DFT results

PBEsol+DMFT gives MoRh8 (I4/mmm, no. 139) (biaxially strained by -3% in the (001) plane, cell otherwise fixed) a linear specific heat coefficient γ of 25.857 mJ/(mol K²).
PBEsol+DMFT gives CrMnAsP (P21) (2 + 2 superlattice) a linear specific heat coefficient γ of 33.988 mJ/(mol K²).
PBEsol+DMFT predicts that LaNiO2 (P4/mmm) has a linear specific heat coefficient γ of 29.448 mJ/(mol K²).
PBEsol+DMFT predicts that CaMgRh2Ge2 (P-3m1, no. 164) has a linear specific heat coefficient γ of 7.764 mJ/(mol K²).